First-principles data

| formula | symmetry | functional | RPA atomic volume [Å³/atom] |
|---|---|---|---|
| ordered K$_{0.8}$Na$_{0.2}$Cl | R$\bar{3}$m, #166 | the RPA on the volume (on PBEsol's orbitals) | 28.96 |
| Cs$_{2}$SiO$_{4}$H$_{2}$ | C2/c, #15 | the RPA on the volume (on r²SCAN's orbitals) | 16.52 |